DFT results

Tl8Po3 (#12)
functional: r2SCAN+rVV10
unit cell volume: 711.0 Å³
number of formula units Z: 2
volume per atom: 32.32 Å³

Rb2CaHf11N16 (C2/m)
functional: DFT-r2SCAN
volume of the unit cell (Z = 2): 903.0 Å³

LaNiZnAl (#160)
functional: DFT-PBEsol
cell volume (hexagonal axes, 12 atoms): 232.8 Å³

YScInN3 (#156)
functional: DFT (LDA)
volume of the conventional unit cell: 73.95 Å³
number of atoms in the cell: 6
volume per atom: 12.33 Å³

Al2PAs (#8)
functional: DFT-r2SCAN
volume of the unit cell: 346.8 Å³
number of formula units Z: 4

InAl3PAs3 (#25)
functional: DFT-r2SCAN
unit cell volume: 187.9 Å³
number of formula units Z: 1

ScPd2 (Pnma)
functional: DFT-r2SCAN
volume of the conventional unit cell: 196.4 Å³
number of formula units Z: 4

TaWS4 (#8)
functional: r2SCAN+D3(BJ)-ATM
volume of the unit cell (12 atoms): 225.1 Å³
volume per atom: 18.76 Å³

WO3 (P21/c)
functional: revTPSS
unit cell volume: 223.4 Å³
number of atoms in the cell: 16

Rh5AgZn6 (Immm)
functional: DFT-r2SCAN
unit cell volume: 325.7 Å³
number of atoms in the cell: 24

Ca3Ga3Ge3O14 (P321)
functional: DFT-r2SCAN
cell volume V: 285.2 Å³
number of atoms in the cell: 23

CaMgTe2 (#166)
functional: r2SCANh
volume of the unit cell (hexagonal axes, Z = 3): 351.0 Å³

Li2SrSiO4 (Ama2)
functional: DFT-HSE06
unit-cell volume: 357.8 Å³
number of atoms in the cell: 32

YTlSSe (P-6m2)
functional: WC
cell volume: 210.1 Å³
number of atoms in the cell: 8

MoPt12Ga3 (P4/mmm)
functional: DFT-r2SCAN
conventional cell volume (Z = 1): 240.8 Å³

Fe2CoPt3 (#65)
functional: PET-OMat-S (machine-learned potential)
cell volume V: 331.7 Å³
number of formula units Z: 4

Th2C2Te (#15)
functional: DFT-HSE06
conventional cell volume (Z = 4): 431.2 Å³
volume per atom: 21.56 Å³

CdZnS2 (#156)
functional: DFT-r2SCAN
volume of the conventional unit cell: 359.1 Å³
number of formula units Z: 4

Rh3PtAl4 (#47)
functional: MACE-MPA-0 (machine-learned potential)
unit cell volume: 110.2 Å³
number of formula units Z: 1

AgTaTe3 (#63)
functional: DFT-PBEsol
unit cell volume: 497.5 Å³
number of formula units Z: 4
volume per atom: 24.87 Å³

V2NiPd8 (#12)
functional: DFT-r2SCAN
cell volume: 316.1 Å³
number of formula units Z: 2
volume per atom: 14.37 Å³

Ca6Bi2O (#225)
functional: DFT-HSE06
volume of the unit cell: 1009 Å³
number of formula units Z: 4
volume per atom: 28.03 Å³

Mn13Co2 (#12)
functional: DFT-r2SCAN
remark: doubtful
unit-cell volume (Z = 2): 407.3 Å³

L12 Pd3Au (#221)
functional: DFT-PBE
volume of the unit cell: 63.68 Å³
number of atoms in the cell: 4